First-principles data

Compound, Space group, Method, Result
Cs₄Ti₃S₁₄, C2/c, r2SCAN+rVV10 shifted to the HSE06 gap, "computed blueshift of the absorption onset from the bandgap 0.00 eV; threshold energy for direct absorption of 10 per micrometer 2.36 eV; 589 nm absorption coefficient due to k-conserving transitions 0.00 per μm; ideal solar cell efficiency η (thickness L = 0.5 μm, direct absorption) 16.6 %"
RaBiBS₄, C2/m, r2SCAN shifted to the HSE06 gap with spin–orbit coupling, "computed blueshift of the absorption onset from the bandgap 0.28 eV; threshold energy for direct absorption of 10 per micrometer 2.85 eV; 589 nm absorption coefficient due to k-conserving transitions 0.00 per μm; ideal solar cell efficiency η (thickness L = 0.5 μm, direct absorption) 7.7 %"
C14H13NO6, P-1, r2SCAN+rVV10 shifted to the HSE06 gap, "computed blueshift of the absorption onset from the bandgap 0.03 eV; threshold energy for direct absorption of 10 per micrometer 2.52 eV; 589 nm absorption coefficient due to k-conserving transitions 0.00 per μm; ideal solar cell efficiency η (thickness L = 0.5 μm, direct absorption) 4.4 %"
Ca5Ge2As6, Pbam, r2SCAN shifted to the HSE06 gap, "computed blueshift of the absorption onset from the bandgap 0.29 eV; threshold energy for direct absorption of 10 per micrometer 1.78 eV; 589 nm absorption coefficient due to k-conserving transitions 16 per μm; ideal solar cell efficiency η (thickness L = 0.5 μm, direct absorption) 10.8 %"
Sr₃BiN, P6₃/mmc, r2SCAN shifted to the HSE06 gap with spin–orbit coupling, "computed blueshift of the absorption onset from the bandgap 0.18 eV; threshold energy for direct absorption of 10 per micrometer 1.74 eV; 589 nm absorption coefficient due to k-conserving transitions 18 per μm; ideal solar cell efficiency η (thickness L = 0.5 μm, direct absorption) 21.1 %"
CeNI, P4/nmm, r2SCAN+rVV10 shifted to the HSE06 gap, "computed blueshift of the absorption onset from the bandgap 0.02 eV; threshold energy for direct absorption of 10 per micrometer 2.50 eV; 589 nm absorption coefficient due to k-conserving transitions 0.00 per μm; ideal solar cell efficiency η (thickness L = 0.5 μm, direct absorption) 17.4 %"
Rb₃Y₃PuS₈, R3̄m, r2SCAN+rVV10 shifted to the HSE06 gap, "computed blueshift of the absorption onset from the bandgap 0.20 eV; threshold energy for direct absorption of 10 per micrometer 4.06 eV; 589 nm absorption coefficient due to k-conserving transitions 0.00 per μm; ideal solar cell efficiency η (thickness L = 0.5 μm, direct absorption) 16.1 %"
Ba₂HTeO₆, P1, r2SCAN shifted to the HSE06 gap, "computed blueshift of the absorption onset from the bandgap 0.12 eV; threshold energy for direct absorption of 10 per micrometer 3.35 eV; 589 nm absorption coefficient due to k-conserving transitions 0.00 per μm; ideal solar cell efficiency η (thickness L = 0.5 μm, direct absorption) 9.4 %"
Se, C2/c, r2SCAN+rVV10 shifted to the HSE06 gap, "computed blueshift of the absorption onset from the bandgap 0.20 eV; threshold energy for direct absorption of 10 per micrometer 1.60 eV; 589 nm absorption coefficient due to k-conserving transitions 18 per μm; ideal solar cell efficiency η (thickness L = 0.5 μm, direct absorption) 25.7 %"
Rb₃Bi₂UTe₆, C2/m, r2SCAN+rVV10 shifted to the HSE06 gap, "computed blueshift of the absorption onset from the bandgap 0.23 eV; 589 nm absorption coefficient due to k-conserving transitions 4.9 per μm; ideal solar cell efficiency η (thickness L = 0.5 μm, direct absorption) 24.0 %"
Rb₃Ca(PO₄)₂, C2/m, r2SCAN shifted to the HSE06 gap, "computed blueshift of the absorption onset from the bandgap 0.00 eV; threshold energy for direct absorption of 10 per micrometer 0.76 eV; 589 nm absorption coefficient due to k-conserving transitions 0.00 per μm; ideal solar cell efficiency η (thickness L = 0.5 μm, direct absorption) 15.8 %"
C₂₆H₁₈N₄, P1̄, r2SCAN+rVV10 shifted to the HSE06 gap, "computed blueshift of the absorption onset from the bandgap 0.08 eV; threshold energy for direct absorption of 10 per micrometer 2.46 eV; 589 nm absorption coefficient due to k-conserving transitions 0.29 per μm; ideal solar cell efficiency η (thickness L = 0.5 μm, direct absorption) 14.4 %"
MnIn₃O₆, R3̄, r2SCAN+U shifted to the HSE06 gap, "computed blueshift of the absorption onset from the bandgap 0.23 eV; threshold energy for direct absorption of 10 per micrometer 1.57 eV; 589 nm absorption coefficient due to k-conserving transitions 0.20 per μm; ideal solar cell efficiency η (thickness L = 0.5 μm, direct absorption) 17.3 %"
Tl₂Cu₃RuF₁₂, C2/m, r2SCAN shifted to the HSE06 gap, "computed blueshift of the absorption onset from the bandgap 0.09 eV; threshold energy for direct absorption of 10 per micrometer 3.66 eV; 589 nm absorption coefficient due to k-conserving transitions 0.00 per μm; ideal solar cell efficiency η (thickness L = 0.5 μm, direct absorption) 8.1 %"
CaGdAgS₃, C2/m, r2SCAN shifted to the HSE06 gap, "computed blueshift of the absorption onset from the bandgap 0.87 eV; threshold energy for direct absorption of 10 per micrometer 3.10 eV; 589 nm absorption coefficient due to k-conserving transitions 0.034 per μm; ideal solar cell efficiency η (thickness L = 0.5 μm, direct absorption) 9.7 %"
In₂NpCl₆, P4₂/mnm, r2SCAN+rVV10 shifted to the HSE06 gap, "computed blueshift of the absorption onset from the bandgap 0.17 eV; threshold energy for direct absorption of 10 per micrometer 2.64 eV; 589 nm absorption coefficient due to k-conserving transitions 1.9 per μm; ideal solar cell efficiency η (thickness L = 0.5 μm, direct absorption) 21.0 %"
CaNpTcO₆, P3̄1c, r2SCAN shifted to the HSE06 gap, "computed blueshift of the absorption onset from the bandgap 0.14 eV; threshold energy for direct absorption of 10 per micrometer 2.59 eV; 589 nm absorption coefficient due to k-conserving transitions 0.00 per μm; ideal solar cell efficiency η (thickness L = 0.5 μm, direct absorption) 12.8 %"
Rb₂AgAlAs₂, Ibam, r2SCAN+rVV10 shifted to the HSE06 gap, "computed blueshift of the absorption onset from the bandgap 0.26 eV; threshold energy for direct absorption of 10 per micrometer 2.51 eV; 589 nm absorption coefficient due to k-conserving transitions 4.0 per μm; ideal solar cell efficiency η (thickness L = 0.5 μm, direct absorption) 25.5 %"
CaAgCoF6, Cc, r2SCAN+U shifted to the HSE06 gap, "computed blueshift of the absorption onset from the bandgap 0.01 eV; threshold energy for direct absorption of 10 per micrometer 2.23 eV; 589 nm absorption coefficient due to k-conserving transitions 0.00 per μm; ideal solar cell efficiency η (thickness L = 0.5 μm, direct absorption) 16.9 %"
BiMgFeO₅, P2₁/c, r2SCAN+U shifted to the HSE06 gap, "computed blueshift of the absorption onset from the bandgap 0.53 eV; threshold energy for direct absorption of 10 per micrometer 3.28 eV; 589 nm absorption coefficient due to k-conserving transitions 0.00 per μm; ideal solar cell efficiency η (thickness L = 0.5 μm, direct absorption) 10.7 %"
Cu2HgCl4, P-42m, r2SCAN shifted to the HSE06 gap, "computed blueshift of the absorption onset from the bandgap 0.00 eV; threshold energy for direct absorption of 10 per micrometer 2.20 eV; 589 nm absorption coefficient due to k-conserving transitions 8.7 per μm; ideal solar cell efficiency η (thickness L = 0.5 μm, direct absorption) 31.9 %"
UAm₃O₇, Cmcm, r2SCAN+U shifted to the HSE06 gap, "computed blueshift of the absorption onset from the bandgap 0.10 eV; threshold energy for direct absorption of 10 per micrometer 2.54 eV; 589 nm absorption coefficient due to k-conserving transitions 0.00 per μm; ideal solar cell efficiency η (thickness L = 0.5 μm, direct absorption) 16.4 %"
LiBa2AgO4, P4/mmm, r2SCAN shifted to the HSE06 gap, "computed blueshift of the absorption onset from the bandgap 0.64 eV; threshold energy for direct absorption of 10 per micrometer 3.17 eV; 589 nm absorption coefficient due to k-conserving transitions 0.00 per μm; ideal solar cell efficiency η (thickness L = 0.5 μm, direct absorption) 6.4 %"
K₂MgHf₂Se₆, C2/m, r2SCAN+rVV10 shifted to the HSE06 gap, "computed blueshift of the absorption onset from the bandgap 0.64 eV; threshold energy for direct absorption of 10 per micrometer 2.94 eV; 589 nm absorption coefficient due to k-conserving transitions 0.00 per μm; ideal solar cell efficiency η (thickness L = 0.5 μm, direct absorption) 5.8 %"